We ran r²SCAN on monoclinic Ni₃BaGe₂ in C2/m, no. 12 and found that its field gradient Vzz (Ba) is -10.9 ×10²¹ V/m², its field gradient's asymmetry (Ba) is 0.38, its quadrupole coupling size (Ba) is 62.0 MHz and its highest NQR line (Ba) is 31.7 MHz.

When tetragonal GaNbFe₂ in P4/mmm, no. 123 is calculated with r²SCAN, the field gradient Vzz (Ga) is 6.68 ×10²¹ V/m², the field gradient's asymmetry (Ga) is 0.00, the quadrupole coupling size (Ga) is 27.6 MHz and the highest NQR line (Ga) is 13.8 MHz.

We ran r²SCAN on tetragonal RhCo₄Sc₅ in P4/mmm, no. 123 and found that its field gradient Vzz (Rh) is -1.15 ×10²¹ V/m² and its field gradient's asymmetry (Rh) is 0.00.

When PbSn(AsO4)2 in C2/m is calculated with r²SCAN, the field gradient Vzz (Pb) is -19.0 ×10²¹ V/m², the field gradient's asymmetry (Pb) is 0.48, the field gradient Vzz (Sn) is -6.13 ×10²¹ V/m², the field gradient's asymmetry (Sn) is 0.09, the field gradient Vzz (As) is -7.88 ×10²¹ V/m² and the field gradient's asymmetry (As) is 0.07.

We ran r²SCAN on tetragonal Ga₄Au₅ in I4/m, no. 87 and found that its field gradient Vzz (Ga) is -12.0 ×10²¹ V/m², its field gradient's asymmetry (Ga) is 0.76, its quadrupole coupling size (Ga) is 49.5 MHz and its highest NQR line (Ga) is 27.0 MHz.

We ran r²SCAN on MgCu5Zn7 in Imm2 and found that its field gradient Vzz (Mg) is -0.11 ×10²¹ V/m², its field gradient's asymmetry (Mg) is 0.05, its quadrupole coupling size (Mg) is 0.549 MHz and its highest NQR line (Mg) is 0.165 MHz.

When cubic Au₃Bi₄O₁₂ in Im3̄, no. 204 is calculated with r²SCAN, the field gradient Vzz (Bi) is 8.55 ×10²¹ V/m², the field gradient's asymmetry (Bi) is 0.00, the quadrupole coupling size (Bi) is 87.2 MHz, the highest NQR line (Bi) is 14.5 MHz, the field gradient Vzz (O) is -14.4 ×10²¹ V/m² and the field gradient's asymmetry (O) is 0.25.

When YNi2B2 in C2/c is calculated with r²SCAN, the field gradient Vzz (Y) is 6.45 ×10²¹ V/m², the field gradient's asymmetry (Y) is 0.00, the field gradient Vzz (Ni) is -2.42 ×10²¹ V/m², the field gradient's asymmetry (Ni) is 0.94, the quadrupole coupling size (Ni) is 9.47 MHz and the highest NQR line (Ni) is 5.38 MHz.